1. rhombohedral Zn4MgSSe4 [R3m]: LDA unit cell volume (hexagonal axes) 657.1 Å³, number of formula units Z 3